According to DFT-PBEsol, Sr2Ta2O7 (space group Cmcm) has a volume of the conventional unit cell of 613.6 Å³ and a number of atoms in the cell of 44. According to DFT (LDA), KSrZrNbO6 (space group F-43m) has a volume of the conventional unit cell of 531.1 Å³, a number of formula units Z of 4 and a volume per atom of 13.28 Å³. At the DFT-PBEsol level, TiCrSb2 (space group P-3m1, trigonal) shows a conventional cell volume (Z = 1) of 81.00 Å³. According to DFT-PBEsol, PtSnO2 (space group R-3m) has a unit cell volume (hexagonal axes) of 173.9 Å³, a number of formula units Z of 3 and a volume per atom of 14.49 Å³. At the DFT (r2SCAN) level, TlPrMo2O8 (space group Pbcn, orthorhombic) shows a unit-cell volume of 805.0 Å³, a number of formula units Z of 4 and a volume per atom of 16.77 Å³. At the DFT (r2SCAN) level, In4SiGeS10 (space group P1, triclinic) shows a conventional cell volume of 448.3 Å³ and a number of formula units Z of 1. According to hybrid DFT (HSE06), B5N2P2As (space group R3m, rhombohedral) has a unit cell volume (hexagonal axes, Z = 3) of 290.6 Å³. At the PBE+D3(BJ) level, HfTe2 (space group P-3m1) shows a unit cell volume (Z = 1) of 85.68 Å³.